rev-vdW-DF2 predicts that Br substituting for S (site 2 of 3) in PdNb2S6 in C2/m (1 in 18) (remark: doubtful: it includes the strain energy of another functional's geometry) has a substitution energy E<sub>sub</sub> of 0.2 eV.
r2SCAN meta-GGA gives the point defect P<sub>B</sub> in Rh<sub>6</sub>BSn<sub>4</sub> in P6<sub>3</sub>/mmc, No. 194 (substitution level 1/4) a substitution energy E<sub>sub</sub> of 0.3 eV.
rVV10 gives Pb substituting for Sb (next to 1 Co, 1 Rh and 2 Sb) in RhCo3Sb12 in R-3 (1 in 24) (remark: doubtful: it includes the strain energy of another functional's geometry) a substitution energy E<sub>sub</sub> of 0.7 eV.
SOGGA predicts that Pt substituting for Pd (site 1 of 3) in Ca3La3Pd4 in C2 (1 in 12) (remark: doubtful: it includes the strain energy of another functional's geometry) has a substitution energy E<sub>sub</sub> of -0.6 eV.
DFT (PBEsol) predicts that Pb substituting for Sn in a sheet of Sn2HfF8 (1 in 8) has a substitution energy E<sub>sub</sub> of -0.1 eV.
DFT (PBEsol) gives the point defect Mo<sub>V</sub> in Zr<sub>2</sub>V<sub>3</sub>Ir in R-3m, No. 166 (substitution level 1/12) a substitution energy E<sub>sub</sub> of 0.1 eV.
r2SCAN meta-GGA predicts that the point defect Be<sub>Si</sub> in Hf<sub>5</sub>Si<sub>3</sub> in P6<sub>3</sub>/mcm, No. 193 (substitution level 1/12) has a substitution energy E<sub>sub</sub> of 1.8 eV.
DFT-LDA gives the point defect Re<sub>Hf</sub> in hexagonal hafnium diboride (substitution level 1/8) a substitution energy E<sub>sub</sub> of 3.8 eV.
SevenNet-0 (machine-learned potential) predicts that Ge substituting for Sn (6-fold site) in CaSn2O4 in Imma (1 in 8) has a substitution energy E<sub>sub</sub> of 0.1 eV.
HSE06 hybrid DFT predicts that the point defect Ge<sub>P</sub> in Ca<sub>4</sub>PBr<sub>5</sub> in C2/m, No. 12 (substitution level 1/4) has a substitution energy E<sub>sub</sub> of 2.8 eV.
r2SCAN meta-GGA predicts that the point defect Pb<sub>In</sub> (site 3 of 3) in ordered In<sub>0.5</sub>Al<sub>0.5</sub>P in Pm, No. 6 (substitution level 1/6) has a substitution energy E<sub>sub</sub> of 1.7 eV.
DFT (PBEsol) gives the point defect Ga<sub>Mg</sub> in wurtzite magnesium selenide in P6<sub>3</sub>mc, No. 186 (substitution level 1/24) a substitution energy E<sub>sub</sub> of 2.4 eV.